First-principles data

Task: estimate the r²SCAN+U result for the (210) surface of BaMoO4 (space group Pnma) (against: GaAs) (remark: the crystal distorts in a learned potential).
Answer: VBM depth below vacuum (semi-local functional) 8.04 eV and E_vac − E_CBM (semilocal DFT) 3.21 eV